K2CrTe3O12 [C2/m, monoclinic] was studied in r2SCAN meta-GGA, where its electron density of states mass equals 2.1 m_e, its effective density of conduction states at 300 K equals 7.8e+19 per cm³, its distance to the next conduction band of its spin equals 1.35 eV, its hole mass equals 4.9 m_e, its hole density of states mass equals 4.7 m_e and its effective density of valence states at 300 K equals 2.6e+20 per cm³. Within r2SCAN+rVV10, K3Pb2NbS6 [C2/m] is found to have an electron density of states mass of 8.9 m_e, an effective density of conduction states at 300 K of 6.6e+20 per cm³, a distance to the next conduction band of 0.00 eV, a hole mass of 0.35 m_e, a hole density of states mass of 2.3 m_e and an effective density of valence states at 300 K of 9e+19 per cm³. 15R-ZnS [R3m] was studied in r2SCAN meta-GGA, where its electron density of states mass equals 0.20 m_e, its effective density of conduction states at 300 K equals 2.3e+18 per cm³, its distance to the next conduction band equals 0.86 eV, its hole mass equals 1.1 m_e, its hole density of states mass equals 1.7 m_e and its effective density of valence states at 300 K equals 5.7e+19 per cm³. Measurements on ZnS (phase not stated) find a hole mass of 0.57 m_e (weighted average). LuTiO3Br [C2/m, monoclinic] was studied in r2SCAN meta-GGA, where its electron density of states mass equals 9.2 m_e, its effective density of conduction states at 300 K equals 7e+20 per cm³, its distance to the next conduction band equals 0.29 eV, its hole mass equals 2.0 m_e, its hole density of states mass equals 3.5 m_e and its effective density of valence states at 300 K equals 1.6e+20 per cm³. Cs3SrCd2Cl9 [P-3m1, trigonal] was studied in r2SCAN+rVV10, where its electron density of states mass equals 0.39 m_e, its effective density of conduction states at 300 K equals 6.2e+18 per cm³, its distance to the next conduction band equals 2.41 eV, its hole mass equals 1.4 m_e, its hole density of states mass equals 6.7 m_e and its effective density of valence states at 300 K equals 4.4e+20 per cm³. NaLiGe4O9 [Pca21, orthorhombic] was studied in r2SCAN meta-GGA, where its electron density of states mass equals 0.41 m_e, its effective density of conduction states at 300 K equals 6.5e+18 per cm³, its distance to the next conduction band equals 0.60 eV, its hole mass equals 2.9 m_e, its hole density of states mass equals 3.1 m_e and its effective density of valence states at 300 K equals 1.4e+20 per cm³. Sr(VO)2(AsO4)2 [P212121, orthorhombic] was studied in r2SCAN+U, where its electron density of states mass equals 5.0 m_e, its effective density of conduction states at 300 K equals 2.8e+20 per cm³, its distance to the next conduction band of its spin equals 0.02 eV, its hole density of states mass equals 14 m_e, its effective density of valence states at 300 K equals 1.3e+21 per cm³ and its distance to the next valence band of its spin equals 0.00 eV. Within r2SCAN+rVV10, C8H14N6S2Zn [P-1] is found to have an electron density of states mass of 6.1 m_e, an effective density of conduction states at 300 K of 3.8e+20 per cm³, a distance to the next conduction band of 0.00 eV, a hole mass of 3.8 m_e, a hole density of states mass of 5.0 m_e and an effective density of valence states at 300 K of 2.8e+20 per cm³.